We ran r2SCAN+D3(BJ)-ATM on a neutral nitrogen-site vacancy (V_N) in Mg2 N1 Sc6 in No. 225 (36-atom cell, from the pure elements) and found that its energy of formation is 5.0 eV.
When a neutral carbon-site vacancy (V_C) (site 2 of 2) in C3 Ge2 Si3 in No. 38 (32-atom cell, from the pure elements) is calculated with LDA (remark: doubtful: it includes the strain energy of another functional's geometry), the energy of formation is 1.0 eV.
We ran HSE on a neutral molybdenum-site vacancy (V_Mo) in ordered Ta3W0.5Mo0.5 in No. 139 (32-atom cell, from the pure elements) (remark: doubtful: it includes the strain energy of another functional's geometry) and found that its energy of formation is 3.4 eV.
We ran OFR2 on a neutral silicon-site vacancy (V_Si) (next to 8 Mo and 2 P) in Mo10 P1 Si5 in No. 5 (32-atom cell, from the pure elements) (remark: doubtful: it includes the strain energy of another functional's geometry) and found that its energy of formation is 1.3 eV.